Computed values

Formula	Symmetry	Functional	Remark	Result
Bi2Co2Al2O9	Pbam	PBE+U	-	unit cell volume 364.8 Å³; number of atoms in the cell 30
Sb4SiSe4S4	Imm2	MACE-MPA-0 (machine-learned potential)	doubtful: it relaxed to a cell whose proportions differ from the given one's by over 8%	unit cell volume (26 atoms) 754.8 Å³
RbInClBr	P4mm	MACE-MPA-0 (machine-learned potential)	-	cell volume V 131.8 Å³; number of atoms in the cell 4
TiNbAl$_{2}$	Fm$\bar{3}$m	PBEsol	-	volume of the unit cell (Z = 4) 257.3 Å³